Y2Pd2Al3 in C2/m was studied in DFT (r2SCAN), where its states at the Fermi level equals 0.57 per eV per atom.
Within DFT (r2SCAN), Mg2AgAu in P4/mmm is found to have a states at the Fermi level of 0.28 per eV per atom.
Sc3Ga in Immm was studied in DFT (r2SCAN), where its states at the Fermi level equals 0.86 per eV per atom.
Within DFT (r2SCAN), YPd12Sn3 in P4/mmm is found to have a states at the Fermi level of 0.13 per eV per atom.
Ba2ZnGa5 in Cmcm was studied in DFT (r2SCAN), where its states at the Fermi level equals 0.27 per eV per atom.
Within DFT (r2SCAN), TaPt in P4/mmm is found to have a states at the Fermi level of 0.50 per eV per atom.
Within DFT (r2SCAN), CaIr2Zn5 in Immm is found to have a states at the Fermi level of 0.33 per eV per atom.
Y3SnS6 in Cmc21 was studied in DFT (r2SCAN), where its states at the Fermi level equals 0.12 per eV per atom.
Sc8IrCu2 in C2/m was studied in DFT (r2SCAN), where its states at the Fermi level equals 0.41 per eV per atom.
Ba13Ca2 in P-1 was studied in DFT (r2SCAN), where its states at the Fermi level equals 0.94 per eV per atom.
YPdGe in Imm2 was studied in DFT (r2SCAN), where its states at the Fermi level equals 0.36 per eV per atom.
Within DFT (r2SCAN), Ca4SiSb in P4/mmm is found to have a states at the Fermi level of 0.44 per eV per atom.
SrRh(BO3)2 in R-3 was studied in DFT (r2SCAN), where its states at the Fermi level equals 0.33 per eV per atom.
Within DFT (r2SCAN), Pd5CuSb in P4/mmm is found to have a states at the Fermi level of 0.52 per eV per atom.
Ho2Al3Si2 in C2/m was studied in DFT (r2SCAN), where its states at the Fermi level equals 0.27 per eV per atom.
Within DFT (r2SCAN), VRu2Pd in P4/mmm is found to have a states at the Fermi level of 0.83 per eV per atom.
Within DFT (r2SCAN), RhPt5Cu2 in Pbam is found to have a states at the Fermi level of 0.69 per eV per atom.
Within DFT (r2SCAN), V2FePtN in P4/mmm is found to have a states at the Fermi level of 0.74 per eV per atom.
Ba2Pt6SnP in C2/m was studied in DFT (r2SCAN), where its states at the Fermi level equals 0.32 per eV per atom.
Within DFT (r2SCAN), YSc4Se5 in Immm is found to have a states at the Fermi level of 0.59 per eV per atom.
CaGa3Al4 in P4/mmm was studied in DFT (r2SCAN), where its states at the Fermi level equals 0.19 per eV per atom.
Within DFT (r2SCAN), Ba3Rh2In4 in C2/m is found to have a states at the Fermi level of 0.66 per eV per atom.
Within DFT (r2SCAN), TiCu3Zn4 in P4/mmm is found to have a states at the Fermi level of 0.35 per eV per atom.
HoPtSi in Pnma was studied in DFT (r2SCAN), where its states at the Fermi level equals 0.40 per eV per atom.